Simulation summary

We ran rSCAN on α-tin monoxide [P4/nmm] (-1.2% uniaxial strain along [110]) and found that its mean density of states in a window of roughly ±0.2 eV centred on EF is 0.034 states/eV per atom.

When a Cd_In center in strontium indium sulfide [Fddd] is calculated with r2SCAN+rVV10, against HSE06's band edges, the donor ionisation energy (EC − ED) is 2.39 eV, the acceptor ionization energy ΔEA from the valence band edge is 0.83 eV, the deepest defect level measured from the nearest band edge is 0.83 eV, the E_peak of the acceptor emission is 1.86 eV and the classical capture barrier height in the configuration coordinate diagram is 1.51 eV.

When a Hᵢ× center in Cd₃Mg₂S₃Te₂ [Cm] (30-atom cell, from the pure elements) is calculated with r²SCAN, the energy of formation is 1.17 eV.

We ran r2SCAN+rVV10 on KPtH2Cl8 [P-1] and found that its formation energy from the elements is -0.86 eV atom⁻¹.